Computed values

Task: estimate the HSE06 result for HfSe2 in Pnma, #62.
Answer: conventional cell volume (Z = 4) 245.1 Å³